Computed values

compound & space group & functional & quadrupole splitting of ¹¹⁹Sn [mm/s] \\
\hline
Sn(PF$_6$)$_2$ & Fd$\bar{3}$m & r²SCAN & 0.03 \\